## IrB2 (space group Pmmn)
LDA results
cell volume: 55.70 Å³
number of formula units Z: 2

## CaIr4Sn2Sb9As (space group P1, #1)
r2SCAN+rVV10 results
cell volume: 398.3 Å³
number of formula units Z: 1
volume per atom: 23.43 Å³

## ZnSiN2 (space group P-6m2, #187)
rVV10 results
cell volume: 49.19 Å³
number of atoms in the cell: 4
volume per atom: 12.30 Å³

## Sn3GeSe4 (space group Pmc21)
HSEsol results
cell volume: 404.3 Å³
number of atoms in the cell: 16
volume per atom: 25.27 Å³

## HfTi2CN2 (space group P-3m1, #164)
PBEsol results
cell volume (Z = 1): 61.63 Å³
volume per atom: 10.27 Å³

## PbCl2-type ThS2
AM05 results
cell volume (Z = 4): 260.5 Å³

## LaAu (space group Cmcm)
PET-OMat-S (machine-learned potential) results
cell volume: 223.5 Å³
number of formula units Z: 4

## Au2Rh2Ge2Se5S3 (space group Cm, #8)
MACE-MPA-0 (machine-learned potential) results
cell volume: 587.0 Å³
number of formula units Z: 2

## NaY2Al3Hf2O12 (space group I4_1/acd, #142)
r²SCAN results
cell volume: 1915 Å³
number of formula units Z: 8
volume per atom: 11.97 Å³

## Zn3Au4Sn (space group Im-3m, #229)
PET-OMat-S (machine-learned potential) results
cell volume (Z = 2): 284.9 Å³

## CsIn(TeO3)BrCl (space group P-1, #2)
HSE06 results
cell volume: 415.4 Å³
number of atoms in the cell: 16
volume per atom: 25.96 Å³

## ScMoN2 (space group R-3m, #166)
PBEsol results
cell volume (hexagonal axes): 123.2 Å³
number of formula units Z: 3
volume per atom: 10.26 Å³